Computed values

AgCo2 in #140 by PBEsol (remark: another spin order may be lower) → net magnetic moment 3.50 μB/formula unit
Cu2Pd2V in #12 by r2SCAN → net magnetic moment 0.00 μB/formula unit
P2O2Te in #1 by r2SCAN+rVV10 → net magnetic moment 0.00 μB/formula unit
Be6CH4Cl12 in I-43m by r2SCAN+D3 → net magnetic moment 0.00 μB/formula unit
V3BrCl5 in #8 by r2SCAN → net magnetic moment 0.00 μB/formula unit
In2SrBaO5 in #123 by r2SCAN → net magnetic moment 0.00 μB/formula unit
AlTaSi in #63 by r2SCAN+D4 → net magnetic moment 0.00 μB/formula unit
HfK2F6 in #15 by r2SCAN → net magnetic moment 0.00 μB/formula unit
CoNi2Cu in Cmmm by PBEsol (remark: another spin order may be lower) → net magnetic moment 2.60 μB/formula unit
IrPrGe in #129 by r2SCAN (remark: 4f moments left out) → net magnetic moment 0.00 μB/formula unit
SmPO4 in #180 by r2SCAN+rVV10 (remark: 4f moments left out) → net magnetic moment 0.00 μB/formula unit
EuLuCl6 in P-6 by TPSS (remark: another spin order may be lower) → net magnetic moment 6.01 μB/formula unit
Ag2CoSiTe4 in I-42m by PBEsol (remark: another spin order may be lower) → net magnetic moment 1.80 μB/formula unit
Zn3Pt4Sc in #123 by r2SCAN → net magnetic moment 0.00 μB/formula unit
L10 PtFe in #123 by WC → net magnetic moment 3.27 μB/formula unit
CoPd5Ge3 in Amm2 by r2SCAN → net magnetic moment 1.31 μB/formula unit
GaFeMn4 in #12 by optPBE-vdW (remark: doubtful; other calculations of this phase find no net moment) → net magnetic moment 2.73 μB/formula unit
ThTe2 in #62 by r2SCAN → net magnetic moment 0.00 μB/formula unit
Sc5CuS8 in #216 by r2SCAN → net magnetic moment 0.00 μB/formula unit
Mn2NiSe4 in #227 by r2SCAN → net magnetic moment 6.01 μB/formula unit
Ta3Co3B2P in P-6 by r2SCAN → net magnetic moment 0.00 μB/formula unit
ZnFe9 in #166 by r2SCAN → net magnetic moment 23.36 μB/formula unit
CrBeY3S7 in #173 by r2SCAN → net magnetic moment 0.00 μB/formula unit
Cr2GaC in R-3m by HSE06 (remark: other calculations of this phase find no net moment) → net magnetic moment 4.62 μB/formula unit
AlGa2CoIr2Ti3 in #38 by r2SCAN → net magnetic moment 0.40 μB/formula unit
MoTiLi2O6 in #146 by r2SCANh → net magnetic moment 0.00 μB/formula unit
LiSiB6 in #74 by r2SCAN → net magnetic moment 0.00 μB/formula unit
PdZnPu in #74 by PBEsol+SOC (remark: another spin order may be lower) → net magnetic moment 5.19 μB/formula unit
CoKCsI4 in #11 by r2SCAN+U+rVV10 → net magnetic moment 0.00 μB/formula unit
PtZnO3 in #148 by r2SCAN+rVV10 → net magnetic moment 0.00 μB/formula unit
Si2BP in #122 by r2SCAN → net magnetic moment 0.00 μB/formula unit
B2 MnNi in Pm-3m by r2SCAN → net magnetic moment 4.8 μB/formula unit